DFT results

- matlockite-type LaOBr (001)–NiAl (110) interface: r2SCAN+rVV10 (remark: this method failed a lab check: a work of adhesion's change between two substrates) contact angle 153 degrees